Calculated properties

MgPt2Al9 (#141); r²SCAN; plasma energy 3.50 eV; Fermi-surface rms average of v_F 6.03 ×10⁵ m/s; electrical resistivity times electron MFP 25.6 ×10⁻¹⁶ Ω m²; min. plasma freq. 3.16 eV; ω_p,max 3.66 eV; product of bulk resistivity and mean free path (ρ_0λ) along the optimal axis 23.0 ×10⁻¹⁶ Ω m²
SrYAgSe3 (#63); r²SCAN; electron effective mass m* 0.70 m_e
NH4PO2N2H4 (#14); r²SCAN+rVV10; electron effective mass m* 0.52 m_e
Cs3Mg2CoH9 (C2/m); HSE06; computed bandgap 0.97 eV
B1 hafnium(III) nitride; r²SCAN; occupation n_5d per Hf atom 2.4; occupied Hf 5d band centre relative to E_F -4.78 eV; occupation n_2p per N atom 4.1; occupied N 2p band centre relative to E_F -5.98 eV
CmOAt (#129); r²SCAN+rVV10; area-normalized exfoliation energy 17.7 meV/Å^2; E_exfoliation 48 meV per atom; monolayer E_vac − E_VBM 5.88 eV
Mg4Al3Cr4SbS16 (P2/m), (001) surface; r²SCAN (remark: may be polar); specific surface energy 0.77 J m-2
Cs3Al2F9 (#194); r²SCAN; rms vibrational amplitude of cesium in the c direction at 298 K 0.157 Å; Cs RMS displacement ⊥ c at 298 K 0.136 Å; rms vibrational amplitude of aluminum in the c direction at 298 K 0.115 Å; Al RMS displacement ⊥ c at 298 K 0.116 Å; rms vibrational amplitude of fluorine in the c direction at 298 K 0.135 Å; F RMS displacement ⊥ c at 298 K 0.141 Å
Zr3TiN4O2 (Amm2); r²SCAN (remark: doubtful); m_h* (harmonic average over directions) 0.586 m_e
Li2PaNpN4 (#119); r²SCAN; VB1–VB2 splitting in the spin channel of the VBM 0.24 eV
BaMg3 (#47); PET-OMat-S (machine-learned potential); formation energy 0.01 eV per atom
ordered GaAs0.25P0.5Sb0.25 (#82); PET-OMat-S (machine-learned potential); cell volume per atom 23.6 Å^3/atom
Ca2PtH4 (Pmmn); r²SCAN; cell volume per atom 13.5 Å^3/atom
MnGaPa2O8 (#12); r²SCAN; cell volume per atom 12.9 Å^3/atom
Fr2Te2Se3 (#12); HSE06; computed bandgap 0.00 eV
yttrium thiophosphate (#142), self-trapped hole (STH); r²SCAN; trapping energy 0.20 eV; energy level above the valence band maximum 0.93 eV; lattice distortion energy 0.73 eV
Pd4AuB (#15); r²SCAN; formation energy -0.23 eV per atom
HoBi2O4I (P4/mmm), at 300 K; r²SCAN; lattice thermal conductivity κ_L in the a direction 7.7 W/m·K; κ_ph ∥ b 7.7 W/m·K; c-axis phonon thermal conductivity k_ph 1.3 W/m·K
Zr2TiSn (P4/mmm); GGA-PBEsol; frequency of the lowest Γ-point optical mode (negative values denote imaginary frequencies) 133.5 cm⁻¹
Ti4Os5Al (#123); r²SCAN; crystallographic density D_x 13.49 g/cm^3; ΔE vs. competing phases 2 meV per atom; atomisation energy per atom 7.05 eV per atom; N(E_F) 0.24 per eV per atom
LaIn2Sb2 (#63); r²SCAN+rVV10; cell volume per atom 29.1 Å^3/atom
C7H7NO5U (#2); r²SCAN+rVV10; electron density-of-states effective mass 34 m_e; effective density of states at the conduction band edge at 300 K 5e+21 cm⁻³; energy of the next conduction band above the lowest one 0.01 eV; effective hole mass 3.7 m_e; m_dh* 4.2 m_e; N_v at 300 K 2.1e+20 cm⁻³
C12H14CdCl4N2 (#14); r²SCAN+rVV10; mean net atomic charge of N from Bader analysis -1.19 e; mean net atomic charge of H from Bader analysis 0.25 e; mean net atomic charge of Cd from Bader analysis 1.22 e; mean net atomic charge of C from Bader analysis 0.03 e; mean net atomic charge of Cl from Bader analysis -0.70 e
TlCaCeBr6 (#163); r²SCAN+U; electric field gradient V_zz at Tl 0.188 ×10²¹ V/m²; Tl quadrupolar asymmetry parameter η_Q 0.00; electric field gradient V_zz at Ca 0.098 ×10²¹ V/m²; Ca quadrupolar asymmetry parameter η_Q 0.00; Ca quadrupolar coupling constant C_Q (absolute value) 0.096 MHz; highest pure quadrupole resonance frequency of calcium 0.021 MHz
Rb2MgCaF6 (#225); TPSSh; cell volume per atom 15.6 Å^3/atom
BaAg2BSe4 (I-42m); r²SCAN; real part of the dielectric function at 633 nm 3.5; ε″(633 nm) 1.2
KHICl (#6); r²SCAN+rVV10; monolayer thickness between outermost atomic centers 3.09 Å; center-to-center distance between adjacent layers in the bulk 6.41 Å; shortest interlayer contact distance d_min 2.28 Å
LaYZn2As2O2 (#99), missing La atom, Δμ at the growth limit of lowest defect ΔH_f; r²SCAN with HSE06 band edges (remark: further charges may be stable); formation energy with the Fermi level at midgap 2.55 eV
amorphous Ge38Se34S28; r²SCAN+rVV10 (remark: a learned potential made the glass); electronic dielectric constant 6.44; static dielectric constant (electronic + ionic) 10.2
α-Ga2O3 (0001) contacted by La3Sn7; r²SCAN with HSE06 band edges (remark: this method failed its lab check); Schottky barrier height for electrons 0.08 eV; Schottky barrier height for holes 4.55 eV
cubic molybdenum monocarbide; PBEsol+DMFT; largest screened d-shell local moment in the paramagnetic phase 0.108 μ_B; highest instantaneous on-site magnetic moment of the d electrons 1.734 μ_B; quasiparticle mass renormalisation 1.111
Na2PbSnCl6 (#146), under uniaxial strain of -2% in the [0001] direction; AM05; cell volume per atom 28.8 Å^3/atom